First-principles data

Task: estimate the r2SCAN meta-GGA result for BaCaPt2Ga4 [Amm2].
Answer: reflectance at a wavelength of 450 nm 45 %, reflectance at a wavelength of 550 nm 52 %, reflectance at a wavelength of 633 nm 58 % and reflectance at a wavelength of 650 nm 59 %

Q: What does r²SCAN+U give for olivine-type LiMnAsO4?
A: The Neel temperature is 34 K, the T_MFA is 51 K, the Weiss temperature is -61 K, the bandwidth of spin-wave excitations is 5.7 meV and the maximum spin-wave velocity is 2.2 km/s.

Q: What does r2SCAN meta-GGA give for ScMg4Rh5 [P4/mmm]?
A: The ε_2^inter(0.5 eV) is 52, the ε_2^inter(0.75 eV) is 30, the ε_2^inter(1 eV) is 17, the ε_2^inter(1.25 eV) is 9.9, the ε_2^inter(1.5 eV) is 10 and the ε_2^inter(2 eV) is 13.

Task: estimate the r2SCAN meta-GGA result for TiRh5 [Cmmm] (+2% uniaxial strain along [001]).
Answer: lowest Γ-point phonon frequency excluding acoustic modes (imaginary reported as negative) 125.0 cm⁻¹

Task: estimate the DFT (PBEsol) result for a S-on-Sb substitution in Rb2SnSb2 [C2/c] (1/12 substitution) (remark: doubtful).
Answer: calculated widest DOS gap near the Fermi level E_F 0.386 eV

Task: estimate the r2SCAN meta-GGA result for Cs2LiTlCl6 [Fm-3m] ((001) in-plane biaxial strain of +1.5%, no out-of-plane cell relaxation).
Answer: lowest Γ-point phonon frequency excluding acoustic modes (imaginary reported as negative) 44.39 cm⁻¹, direction-averaged optical dielectric constant 3.133 and mean long-wavelength refractive index 1.770

Q: What does r2SCAN meta-GGA give for YCu5Au7 [Imm2]?
A: The reflectance at a wavelength of 450 nm is 53 %, the reflectance at a wavelength of 550 nm is 59 %, the reflectance at a wavelength of 633 nm is 71 % and the reflectance at a wavelength of 650 nm is 73 %.

Q: What does r²SCAN+rVV10 give for BaTe2 [Pnma]?
A: The energy above the convex hull is 6 meV/atom, the energy of cohesion is 3.84 eV atom⁻¹, the ρ_calc is 5.96 g/cm³ and the formation energy with SOC is -1.423 eV atom⁻¹.

Task: estimate the r²SCAN+rVV10 result for Cu2TiTe3 [C2/m] (wavelength: 2500, thickness: 10).
Answer: power reflection coefficient at 2500 nm 45 %, plasmonic quality factor −ε_1/ε_2 at 2500 nm 0.00, CIELAB L* 71, a* (+ red, − green) 0.00, b* (yellowness/blueness) 0.0 and C* value in CIELAB colour space 0.0

Q: What does r²SCAN+U give for Li3Fe2O6 [C2/m]?
A: The plasma energy ħω_p is 0.26 eV, the RMS Fermi velocity is 0.88 ×10⁵ m/s, the product of resistivity and mean free path is 698 ×10⁻¹⁶ Ω m², the minimum plasma energy ħω_p is 0.19 eV, the ħω_p (max) is 0.30 eV and the ρ × λ (best axis) is 533 ×10⁻¹⁶ Ω m².

Task: estimate the r²SCAN + spin-orbit coupling result for C14H13PS [P21].
Answer: band gap E_g including spin-orbit coupling (r2SCAN) 3.40 eV

Task: estimate the r2SCAN meta-GGA result for AgSiBO4 [I-4] (remark: signs depend on the cell's orientation).
Answer: SHG tensor component d14 -0.61 pm/V and SHG tensor component d31 -0.27 pm/V